At the r2SCAN level, ScTiInAl (I4/mmm) shows a lowest zone-centre optic mode frequency (negative when imaginary) of 108.8 1/cm.

According to r2SCAN, Fe3Zr3SiP2 (P-62m) (non-spin-polarized) has an E_f of -0.82 eV atom⁻¹.

At the r2SCAN + SOC level, Ga5Ru4Co (P4/mmm) shows a Co orbital moment for magnetization along the c axis of 0.048 Bohr magnetons.

According to HSE06, MnCl6F2 (C2/m) has a calculated band-gap energy of 0.00 eV.

At the r2SCAN+U+rVV10 level, CdI2-type CoBr2 shows a phonon cutoff frequency of 222 1/cm, a highest long-wavelength LO phonon frequency ω_LO of 216 1/cm, a first moment of the normalized phonon density of states of 130 1/cm, a Debye temperature from the first moment of the phonon density of states of 250 K, a widest phononic band gap of 7 1/cm and a zero-point vibrational energy (ZPVE) of 24.3 meV/atom.

At the r2SCAN level, Rh2NdSi2(001) (I4/mmm) (slab: large) shows an E_ads of CO (r2SCAN) of -2.021 eV.

At the r2SCAN level, Bi2Al9Sb9 (R3m) shows a crystallographic density D_x of 4.83 g/cm^3 and a cohesive energy (E_coh) of 3.20 eV atom⁻¹.

According to LDA, ordered Hf0.5Zr0.5S2 (C2/m) (-3% uniaxial deformation along [010]) has a volume per atom of 21.1 Å^3/atom.